Simulation summary

CH4LiO3P (space group P21/c, no. 14), free carriers (electrons); HSE06 + spin-orbit coupling; absolute Seebeck coefficient S(T = 900 K) at doping level N = 1e+18 cm⁻³ -576 μV/K; absolute Seebeck coefficient S(T = 900 K) at doping level N = 1e+19 cm⁻³ -378 μV/K; absolute Seebeck coefficient S(T = 900 K) at doping level N = 1e+20 cm⁻³ -190 μV/K; absolute Seebeck coefficient S(T = 900 K) at doping level N = 1e+21 cm⁻³ -42 μV/K